Values from experiment

composition & method & Sommerfeld coefficient [mJ/(mol K²)] \\
\hline
LuAl2 & experiment & 5.61 \\
Au & experiment & 0.729 \\
Al & experiment & 1.25 \\
NbNi2Ga (Heusler) & experiment & 6.48 \\
NbSe2 (2H) & experiment & 18.51 \\
UNiSn (cubic, 5f contribution, ThNiSn specific heat subtracted; antiferromagnetic phase) & experiment & 18.99 \\
UCd11 (magnetically ordered state) & experiment & 250 \\
Li & experiment & 1.7 \\
Zr & experiment & 3.03 \\
YbGa1.18Si0.82 (P6/mmm, polycrystal, AlB2 type, normal state) & experiment & 8.1 \\
As & experiment & 0.194 \\
Zr0.7Pd0.3 (amorphous, normal state above Tc; total linear term, includes about 2% from tunnelling states) & experiment & 4.664 \\
LiV2O4 (Fd-3m, spinel, approximate, low temperature) & experiment & 399 \\
Ce (alpha) & experiment & 12.8 \\
UBe13 (normal-state C/T at Tc, zero field, 0.937 K) & experiment & 720 \\
Ru & experiment & 3.1 \\